With r²SCAN, we obtain for Ga$_2$AsP(001) with a BaSi$_6$ overlayer a specific interface energy γ$_i$ of -0.60 J m-2.
With r²SCAN, we obtain for MoP on Ge(110) a specific interface energy γ$_i$ of 1.36 J m-2.
Calculations on BAs(001) with a C$_{49}$-TiSi$_2$ overlayer with r²SCAN yield a specific interface energy γ$_i$ of 0.595 J m-2.
Calculations on AlP(001) with a LaIr$_2$ overlayer with r²SCAN yield a specific interface energy γ$_i$ of 0.40 J m-2.
Calculations on Si(100) with a ScSi overlayer, with interfacial Ga with r²SCAN yield a specific interface energy γ$_i$ of 0.97 J m-2.
With r²SCAN, we obtain for 4H-SiC(000-1) with a LaPd$_3$ overlayer a specific interface energy γ$_i$ of 1.01 J m-2.
Calculations on CdTe(110) with a Ho overlayer with r²SCAN yield a specific interface energy γ$_i$ of -2.01 J m-2.
Calculations on Si(110) with a Nb$_3$Sb overlayer with r²SCAN yield a specific interface energy γ$_i$ of 0.23 J m-2.
Calculations on 6H-SiC(0001) with a ScCu overlayer with r²SCAN yield a specific interface energy γ$_i$ of 0.97 J m-2.
Calculations on Er2Pt on β-Ga2O3(-201) with r²SCAN yield a specific interface energy γ$_i$ of -4.96 J m-2.
Calculations on Ge(111) with a Cu$_2$As overlayer with r²SCAN yield a specific interface energy γ$_i$ of 0.12 J m-2.
Calculations on GaN(000-1) with a Pt$_2$Sn$_3$ overlayer with r²SCAN yield a specific interface energy γ$_i$ of 1.53 J m-2.
With r²SCAN, we obtain for V2C on α-Ga2O3(0001) a specific interface energy γ$_i$ of 0.04 J m-2.
With r²SCAN, we obtain for W5Si3 on CdTe(001) a specific interface energy γ$_i$ of 1.41 J m-2.
Calculations on AlAs(110) with a Gd overlayer with r²SCAN yield a specific interface energy γ$_i$ of -1.94 J m-2.
With r²SCAN, we obtain for H-terminated diamond(100) with a PdCu overlayer a specific interface energy γ$_i$ of 1.64 J m-2.
Calculations on Si(100) with an YAg overlayer with r²SCAN yield a specific interface energy γ$_i$ of -0.34 J m-2.
With r²SCAN, we obtain for Si(100) with a Ta$_5$Si$_3$ overlayer, with interfacial As a specific interface energy γ$_i$ of 1.51 J m-2.
Calculations on Ge(100) with a LaC$_2$ overlayer with r²SCAN yield a specific interface energy γ$_i$ of -0.21 J m-2.
With r²SCAN, we obtain for ZnO(000-1) with a Be$_2$Fe overlayer a specific interface energy γ$_i$ of -2.39 J m-2.
With r²SCAN, we obtain for SiGe(100) with a PdCu$_3$ overlayer a specific interface energy γ$_i$ of 0.08 J m-2.
Calculations on V3Sb on Si(110) with r²SCAN yield a specific interface energy γ$_i$ of 0.43 J m-2.
Calculations on GaN(10-10) with a PdSi overlayer with r²SCAN yield a specific interface energy γ$_i$ of 1.21 J m-2.
Calculations on Ge(100) with a TiPt$_3$ overlayer with r²SCAN yield a specific interface energy γ$_i$ of 0.20 J m-2.